First-principles data

DFT-r2SCAN gives strontium magnesium molybdate in P21/c a principal EFG component Vzz at the Sr site of -2.49 ×10²¹ V/m², a ηQ(Sr) of 0.13, an unsigned quadrupole coupling constant (QCC) of Sr of 18.4 MHz, a highest NQR transition frequency for Sr of 3.06 MHz, a principal EFG component Vzz at the Mg site of 0.093 ×10²¹ V/m² and a ηQ(Mg) of 0.59.
DFT-r2SCAN predicts that ZrSi2-type titanium digermanide has an E_form of -0.4 eV atom⁻¹.
DFT-r2SCAN predicts that LiPrGe in P-62m has a density of states at the Fermi level of 0.023 per eV per atom.
DFT-HSE06 gives CsSm2CuSe4 in Cmcm (remark: 4f levels left out) a calculated lowest direct bandgap of 1.74 eV and a calculated energy gap including spin-orbit interaction of 1.59 eV.